First-principles data

Cs2ThI6 [Fm-3m] | PBEsol+SOC | hole effective mass mh* harmonically averaged over directions: 0.995 m0
Cs3Tl3SrI8 [R-3m] | r²SCAN+rVV10 | VBM-referenced center of mass of the occupied I 5p partial DOS: -1.10 eV
ε-Au3In | TM | density of electronic states g(E) within roughly 0.2 eV on either side of the Fermi level: 0.301 states/eV per atom
K3P6N11 [P4132], O dopant on a N site (ON), 12d (0.12, 0.2, 0.45), μi fixed by the compound's decomposition products | r²SCAN with HSE06 band edges | defect formation energy with EF halfway between the VBM and CBM: 1.47 eV
LaIr2GaSi [I4mm] | r2SCAN meta-GGA (remark: metallic, and in good metals electrons carry most of the heat) | B/G: 1.62 | longitudinal speed of sound: 4.79 km/s | vt: 2.78 km/s | average speed of sound: 3.09 km/s | Debye temperature: 349 K | lower limit of lattice thermal conductivity: 0.83 W/(m K)
NiTa4S8 [P-3m1] | r²SCAN+rVV10 | DOS at the Fermi level (SOC included): 0.19 per eV per atom | spin-orbit-corrected cohesive energy E_coh: 5.80 eV/atom
Ag2Mg2AsO6 [C2/m] | HSE06 hybrid DFT | largest unsigned sphere-projected magnetic moment among silver sites: 0.23 μB
Ba4BiSbO [I4mm], at T = 600 K | r²SCAN+rVV10 | ω at 50% κph accumulation: 32 cm⁻¹ | ω at 90% κph accumulation: 114 cm⁻¹
Cd3ZnO4 [Pmn21] | HSE06 + SOC | intrinsic σ/τ at 900 K: 0.0028 ×10¹⁸ per Ω m s
Nb(100) (Im-3m)/BaMg2Sb2(10-11) (P-3m1) interface, lattice match 3 | r²SCAN+rVV10 with HSE06 band edges (remark: this method failed a lab check: a barrier's change between two metals on one substrate) | n-type Schottky barrier: 0.533 eV | p-type Schottky barrier: 0.633 eV
AgRhTe4 (100) surface [P2/m] | r2SCAN meta-GGA | O adsorption energy (r2SCAN): 1.511 eV | ΔE_OOH* (r2SCAN): 3.77 eV | E_ads(O) − E_ads(OOH) (r²SCAN): -2.26 eV
AgZn5 [P4/mmm] | HSE06 hybrid DFT | volume per atom: 15 A^3/atom
In2AlP2Sb [Cm] | r2SCAN meta-GGA | unit-cell parameter b: 12.57 Å | mass density: 4.567 g/cm³ | average nearest-neighbor distance: 2.481 Å | average distance d_avg from Al to the 4 nearest atoms: 2.506 Å
LaHg6 [P4/mmm] | r2SCAN meta-GGA | E_form: -0.3 eV/atom
TaMoO4 [Cmmm] | r²SCAN+U shifted to the HSE06 gap | calculated E_onset − Eg: 0.98 eV | E_onset (direct absorption, α = 10/μm): 3.10 eV | linear absorption coefficient (direct transitions, 589 nm): 0.18 per μm | theoretical maximum power conversion efficiency of a 0.5 μm thick solar cell from direct absorption: 8.1 %
Ca2Pd2Al [C2/c] | r2SCAN meta-GGA | vibrational Helmholtz energy A_vib at 50 K: 28 meV atom⁻¹ | vibrational Helmholtz energy A_vib at 100 K: 24 meV atom⁻¹ | vibrational Helmholtz energy A_vib at 200 K: 4 meV atom⁻¹ | vibrational Helmholtz energy A_vib at 298 K: -28 meV atom⁻¹ | vibrational Helmholtz energy A_vib at 600 K: -168 meV atom⁻¹ | vibrational Helmholtz energy A_vib at 1000 K: -413 meV atom⁻¹